Ba2LaFe2O7 in I4/mmm by r2SCAN+U → bulk elastic modulus 132 GPa
Zn6Au4Ca in No. 187 by DFT (r2SCAN) → bulk elastic modulus 98 GPa
In3Sc10Te3 in No. 189 by DFT (r2SCAN) → bulk elastic modulus 73 GPa
Cu3F8 in No. 14 by DFT (r2SCAN) → bulk elastic modulus 43 GPa
In2Zr6C in No. 123 by DFT (r2SCAN) → bulk elastic modulus 112 GPa
BaGe2O5 in Cmce by DFT (r2SCAN) → bulk elastic modulus 113 GPa
LuAsSe in No. 62 by DFT (r2SCAN) → bulk elastic modulus 83 GPa
C20H12FeN8Pt in No. 2 by r2SCAN+rVV10 → bulk elastic modulus 27 GPa
AlGaZnO4 in No. 74 by DFT (r2SCAN) → bulk elastic modulus 204 GPa
Ac2O2Se in No. 164 by DFT (r2SCAN) → bulk elastic modulus 88 GPa
GaZnCdLiO4 in No. 7 by DFT (r2SCAN) → bulk elastic modulus 105 GPa
Ga2MnZr6 in No. 189 by DFT (r2SCAN) → bulk elastic modulus 98 GPa
NaFeSnO4 in Pnma by r2SCAN+U → bulk elastic modulus 133 GPa
GaMgTm in No. 189 by r2SCAN+rVV10 → bulk elastic modulus 69 GPa
Al8Pd4Ce in No. 139 by DFT (r2SCAN) → bulk elastic modulus 128 GPa
SrRh2H7 in I4/mmm by DFT (r2SCAN) → bulk elastic modulus 33 GPa
Ti2VHfN4 in No. 25 by DFT (PBEsol) → bulk elastic modulus 296 GPa
Sc3RuGa2 in P4/mmm by DFT (r2SCAN) → bulk elastic modulus 104 GPa
Heusler GaCo2Sc by DFT (r2SCAN) → bulk elastic modulus 106 GPa
Ag5Pt in No. 189 by PET-OMat-S (machine-learned potential) → bulk elastic modulus 107 GPa
NiYGe2 in No. 63 by r2SCAN+rVV10 → bulk elastic modulus 113 GPa
Zn4Mg8Sr in No. 139 by DFT (r2SCAN) → bulk elastic modulus 46 GPa
SnP4 in P21/c by DFT (r2SCAN) → bulk elastic modulus 37 GPa
Mn2P in I4/mcm by MACE-MPA-0 (machine-learned potential) → bulk elastic modulus 167 GPa